hexagonal CuNiSr$_2$ in P6$_3$/mmc / MACE-MPA-0 (machine-learned potential) / unit cell volume (8 atoms): 245.3 Å³
trigonal K$_2$Pd$_5$Se$_6$ in P$\bar{3}$m1 / r2SCAN / volume of the unit cell: 291.8 Å³ / number of atoms in the cell: 13